First-principles data

PBE run on F3 La1 [Pnma] finished: unit cell volume (Z = 4) = 235.3 Å³
r2SCAN run on Bi1 Pt2 Y2 [P4/mbm] finished: unit cell volume = 227.5 Å³, number of atoms in the cell = 10
r2SCAN run on Mo3Pd2N [P4132] finished: unit cell volume (Z = 4) = 317.8 Å³
PBE run on B15 Mo4 Ti1 [R3m] finished: unit cell volume (hexagonal axes, Z = 3) = 505.2 Å³
MS2 run on gamma-Ge3N4 [Fd-3m] finished: unit cell volume = 558.7 Å³, number of atoms in the cell = 56
vdW-DF-cx run on Cs1 H1 O1 [Cmc2_1] finished: unit cell volume = 213.8 Å³, number of atoms in the cell = 12, volume per atom = 17.82 Å³
PBEsol run on Ru1 Si1 Tc1 [I4mm] finished: unit cell volume = 77.28 Å³, number of atoms in the cell = 6, volume per atom = 12.88 Å³
SevenNet-0 (machine-learned potential) run on LuNbO4 [Cmmm] finished: unit cell volume (Z = 2) = 157.6 Å³, volume per atom = 13.13 Å³
r2SCAN run on Ge1 Hg1 K2 Te6 Zn2 [C2/c] finished: unit cell volume = 3345 Å³, number of formula units Z = 8
PBE run on Mo [I4/mmm] finished: unit cell volume (2 atoms) = 32.29 Å³
r2SCAN run on K2 O6 Ta1 V1 [P4mm] finished: unit cell volume (10 atoms) = 122.8 Å³
PBE run on antiferrodistortive SrTiO3 finished: unit cell volume (Z = 4) = 244.7 Å³
r2SCAN run on Ag1 Ir1 Ti2 [P4/mmm] finished: unit cell volume = 63.27 Å³, number of atoms in the cell = 4
rMS-RPBEl run on S5 Se2 Sn7 [R-3m] finished: unit cell volume (hexagonal axes) = 1074 Å³, number of formula units Z = 3
RPBE run on Ir1 Mo1 [Pm-3m] finished: unit cell volume (Z = 1) = 31.36 Å³
PBEsol run on ordered YGa0.5Al0.5 [Fm-3m] finished: unit cell volume (16 atoms) = 356.7 Å³
rev-vdW-DF2 run on W4S3Se3Te2 [P3m1] finished: unit cell volume = 248.2 Å³, number of atoms in the cell = 12
PBEsol run on As1 Au1 O6 Sn2 [Pmm2] finished: unit cell volume = 131.4 Å³, number of formula units Z = 1, volume per atom = 13.14 Å³
MACE-MPA-0 (machine-learned potential) run on S5 Te1 Zn6 [P3m1] finished: unit cell volume = 259.3 Å³, number of atoms in the cell = 12
r2SCAN+rVV10 run on Pb3 S2 Se3 Sn2 [R3m] finished: unit cell volume (hexagonal axes) = 809.8 Å³, number of formula units Z = 3, volume per atom = 26.99 Å³
CHGNet 0.3.0 (machine-learned potential) run on elpasolite K2NaScF6 [Fm-3m] finished: unit cell volume (Z = 4) = 637.3 Å³, volume per atom = 15.93 Å³
SevenNet-l3i5 (machine-learned potential) run on Hf3 Pb1 Se8 [Cmmm] finished: unit cell volume = 676.9 Å³, number of atoms in the cell = 24
PBEsol run on As1 Au1 Bi1 [P2_13] finished: unit cell volume (Z = 4) = 281.5 Å³
PBEsol run on Nb7 Ni6 [R-3m] finished: unit cell volume (hexagonal axes, 39 atoms) = 546.4 Å³, volume per atom = 14.01 Å³